Calculated properties

When TiW3N4 (Pm-3m) is calculated with PBEsol+DMFT at 600 K, the magnetic ions' share of the states at the poorer edge of the gap by DMFT, taken as 0 if there is no gap or a wide band sets it is 0.00 %.
When GaZnMn6Nb6Si4 (P-62m, #189) (double counting: fixed, bands: r2scan, kelvin: 600) is calculated with r2SCAN+DMFT at 600 K with a fixed double counting, the magnetic ions' share of the states at the poorer edge of the gap by DMFT, taken as 0 if there is no gap or a wide band sets it is 0.00 %.
When YSc3Fe6Si2 (P3m1) (u: 6.2, j: 0.6, double counting: fixed, bands: pbesol, kelvin: 600) is calculated with PBEsol+DMFT at 600 K with U = 6.2 eV, J = 0.6 eV and a fixed double counting, the magnetic ions' share of the states at the poorer edge of the gap by DMFT, taken as 0 if there is no gap or a wide band sets it is 0.00 %.
When Heusler Co2FeGe (Fm-3m) is calculated with r2SCAN+DMFT at 600 K with a fixed double counting, the magnetic ions' share of the states at the poorer edge of the gap by DMFT, taken as 0 if there is no gap or a wide band sets it is 0.00 % and the mean lasting moment of the Fe atoms by DMFT is 2.56 μB.
When VRu3Si2 (P-3m1) (double counting: fixed, bands: r2scan, kelvin: 600) is calculated with r2SCAN+DMFT at 600 K with a fixed double counting, the magnetic ions' share of the states at the poorer edge of the gap by DMFT, taken as 0 if there is no gap or a wide band sets it is 0.00 %.
When Sn2Co21B6 (Fm-3m, #225) (j: 1.25, double counting: fixed, bands: r2scan, kelvin: 600) is calculated with r2SCAN+DMFT at 600 K with J = 1.25 eV and a fixed double counting, the magnetic ions' share of the states at the poorer edge of the gap by DMFT, taken as 0 if there is no gap or a wide band sets it is 0.00 %.
We ran r2SCAN+DMFT at 600 K with a fixed double counting on Pd3Ge2 (Cmcm, #63) and found that its magnetic ions' share of the states at the poorer edge of the gap by DMFT, taken as 0 if there is no gap or a wide band sets it is 0.00 %.
When Au4MnSc (P4/mmm, #123) (double counting: fixed, bands: r2scan, kelvin: 600) is calculated with r2SCAN+DMFT at 600 K with a fixed double counting, the magnetic ions' share of the states at the poorer edge of the gap by DMFT, taken as 0 if there is no gap or a wide band sets it is 0.00 % and the mean lasting moment of the Mn atoms by DMFT is 3.81 μB.
When Zn2Ru4Fe2Mo2TiSb (I4/mmm, #139) (double counting: fixed, bands: pbesol, kelvin: 600) is calculated with PBEsol+DMFT at 600 K with a fixed double counting, the magnetic ions' share of the states at the poorer edge of the gap by DMFT, taken as 0 if there is no gap or a wide band sets it is 0.00 %.
We ran PBEsol+DMFT at 600 K with a fixed double counting on CrTlTe2 (P-3m1, #164) (double counting: fixed, kelvin: 600) and found that its magnetic ions' share of the states at the poorer edge of the gap by DMFT, taken as 0 if there is no gap or a wide band sets it is 0.00 %.
We ran PBEsol+DMFT at 600 K with a fixed double counting on SrCa2Rh6P6 (Immm) and found that its magnetic ions' share of the states at the poorer edge of the gap by DMFT, taken as 0 if there is no gap or a wide band sets it is 0.00 %.
When L10 PdNi (double counting: fixed, kelvin: 600) is calculated with PBEsol+DMFT at 600 K with a fixed double counting, the magnetic ions' share of the states at the poorer edge of the gap by DMFT, taken as 0 if there is no gap or a wide band sets it is 0.00 %.
When CuV2Se4 (Fd-3m) (double counting: fixed, kelvin: 600) is calculated with PBEsol+DMFT at 600 K with a fixed double counting, the magnetic ions' share of the states at the poorer edge of the gap by DMFT, taken as 0 if there is no gap or a wide band sets it is 0.00 %.
When VTi3Li2N6 (Pm, #6) (double counting: following, bands: pbesol, kelvin: 600) is calculated with PBEsol+DMFT at 600 K, the magnetic ions' share of the states at the poorer edge of the gap by DMFT, taken as 0 if there is no gap or a wide band sets it is 0.00 %.
We ran r2SCAN+DMFT at 600 K with a fixed double counting on Fe6TaZr2 (P-3m1, #164) (double counting: fixed, bands: r2scan, kelvin: 600) and found that its magnetic ions' share of the states at the poorer edge of the gap by DMFT, taken as 0 if there is no gap or a wide band sets it is 0.00 %.
When TiCrAs (P-62m) (double counting: fixed, kelvin: 600) is calculated with PBEsol+DMFT at 600 K with a fixed double counting, the magnetic ions' share of the states at the poorer edge of the gap by DMFT, taken as 0 if there is no gap or a wide band sets it is 0.00 %.
We ran PBEsol+DMFT at 600 K with a fixed double counting on OsTcSb4 (P2/m, #10) (double counting: fixed, kelvin: 600) and found that its magnetic ions' share of the states at the poorer edge of the gap by DMFT, taken as 0 if there is no gap or a wide band sets it is 0.00 %.
We ran r2SCAN+DMFT at 600 K with no U on the anions on Cu2AgO4 (I4_1/a, #88) (double counting: following, bands: r2scan, kelvin: 600) and found that its magnetic ions' share of the states at the poorer edge of the gap by DMFT, taken as 0 if there is no gap or a wide band sets it is 0.00 %.
We ran PBEsol+DMFT at 600 K with a fixed double counting on ordered Zr0.5Ti0.5CrGe (Pmn2_1, #31) and found that its magnetic ions' share of the states at the poorer edge of the gap by DMFT, taken as 0 if there is no gap or a wide band sets it is 0.00 %.
When Al2Cr3Ge (P-3m1, #164) (j: 0.55, double counting: fixed, bands: r2scan, kelvin: 600) is calculated with r2SCAN+DMFT at 600 K with J = 0.55 eV and a fixed double counting, the magnetic ions' share of the states at the poorer edge of the gap by DMFT, taken as 0 if there is no gap or a wide band sets it is 0.00 %.
We ran r2SCAN+DMFT at 600 K on Cu5Ag4O10 (P-1, #2) and found that its magnetic ions' share of the states at the poorer edge of the gap by DMFT, taken as 0 if there is no gap or a wide band sets it is 0.00 %.
We ran PBEsol+DMFT at 600 K with J = 0.5 eV and a fixed double counting on Co2CrSi (Fm-3m) (j: 0.5, double counting: fixed, bands: pbesol, kelvin: 600) and found that its magnetic ions' share of the states at the poorer edge of the gap by DMFT, taken as 0 if there is no gap or a wide band sets it is 0.00 %.
When Ti2ZrO (Cmmm, #65) is calculated with PBEsol+DMFT at 600 K with a fixed double counting, the magnetic ions' share of the states at the poorer edge of the gap by DMFT, taken as 0 if there is no gap or a wide band sets it is 0.00 %.
When Co6Al19 (C2/m) is calculated with PBEsol+DMFT at 600 K with a fixed double counting, the magnetic ions' share of the states at the poorer edge of the gap by DMFT, taken as 0 if there is no gap or a wide band sets it is 0.00 %.
When Li2LaV2O6 (P4/mmm) (double counting: following, bands: pbesol, kelvin: 600) is calculated with PBEsol+DMFT at 600 K, the magnetic ions' share of the states at the poorer edge of the gap by DMFT, taken as 0 if there is no gap or a wide band sets it is 0.00 %.
We ran r2SCAN+DMFT at 600 K with a fixed double counting on Sn2Rh2FeTi2 (P-4m2, #115) (double counting: fixed, bands: r2scan, kelvin: 600) and found that its magnetic ions' share of the states at the poorer edge of the gap by DMFT, taken as 0 if there is no gap or a wide band sets it is 0.00 %.
When Ru2Ba5O10 (P6_3/mmc, #194) is calculated with PBEsol+DMFT at 600 K, the magnetic ions' share of the states at the poorer edge of the gap by DMFT, taken as 0 if there is no gap or a wide band sets it is 30 %.
We ran PBEsol+DMFT at 600 K with a fixed double counting on Fe14CoAl (Cmmm) and found that its magnetic ions' share of the states at the poorer edge of the gap by DMFT, taken as 0 if there is no gap or a wide band sets it is 0.00 % and its mean lasting moment of the Fe atoms by DMFT is 1.83 μB.
We ran PBEsol+DMFT at 600 K with a fixed double counting on TaMn2 (P63/mmc) (double counting: fixed, bands: pbesol, kelvin: 600) and found that its magnetic ions' share of the states at the poorer edge of the gap by DMFT, taken as 0 if there is no gap or a wide band sets it is 0.00 % and its mean lasting moment of the Mn atoms by DMFT is 1.00 μB.
When Fe6MoTi2 (P-3m1, #164) is calculated with PBEsol+DMFT at 600 K with a fixed double counting, the magnetic ions' share of the states at the poorer edge of the gap by DMFT, taken as 0 if there is no gap or a wide band sets it is 0.00 %.
We ran r2SCAN+DMFT at 600 K on NbRuBa2O6 (I4_1/amd, #141) (double counting: following, bands: r2scan, kelvin: 600) and found that its magnetic ions' share of the states at the poorer edge of the gap by DMFT, taken as 0 if there is no gap or a wide band sets it is 0.00 %.
We ran r2SCAN+DMFT at 600 K with a fixed double counting on ordered W0.875Mo0.125 (Im-3m, #229) and found that its magnetic ions' share of the states at the poorer edge of the gap by DMFT, taken as 0 if there is no gap or a wide band sets it is 0.00 %.